{"formula": "Cs3Pb2NpS6", "sg": "C2/m, No. 12", "xc": "r2SCAN+rVV10", "energy above the hull (EAH) [meV per atom]": 10, "cohesive energy Ec [eV/atom]": 3.95, "theoretical density [g/cm^3]": 5.62, "formation enthalpy with spin-orbit coupling [eV/atom]": -1.251}
{"formula": "Na2ScGaI6", "sg": "R3", "xc": "r2SCAN+rVV10", "energy above the hull (EAH) [meV per atom]": 64, "cohesive energy Ec [eV/atom]": 3.00, "theoretical density [g/cm^3]": 4.18, "formation enthalpy with spin-orbit coupling [eV/atom]": -1.166}
{"formula": "C14H15N3O3", "sg": "P-1, No. 2", "xc": "r2SCAN+rVV10", "energy above the hull (EAH) [meV per atom]": 205, "cohesive energy Ec [eV/atom]": 4.94, "theoretical density [g/cm^3]": 1.50}
{"formula": "BaMg(CO3)2", "sg": "R-3, No. 148", "xc": "DFT-r2SCAN", "energy above the hull (EAH) [meV per atom]": 2, "cohesive energy Ec [eV/atom]": 5.93, "theoretical density [g/cm^3]": 3.84, "observed": "BaMg(CO3)2 (norsethite, R32): density 3.837 g/cm³ (single crystal, natural)"}